First-principles data

| Crystal | Theory | Remark | Static dielectric constant |
|---|---|---|---|
| a-Al0.93Ti0.07O1.535 | r2SCAN | a learned potential made the glass | 8.931 |
| a-Zn0.71Sn0.29O1.29 | r2SCAN | a learned potential made the glass | 14.378 |
| a-Zn0.75Hf0.25O1.25 | r2SCAN | a learned potential made the glass | 15.339 |
| amorphous B46Si26P18Al10 oxide | r2SCAN | a learned potential made the glass | 4.113 |